compound  space group  functional  enthalpy of formation [eV/atom]
trigonal ThHfGe2C12  #156  DFT-PBEsol  0.9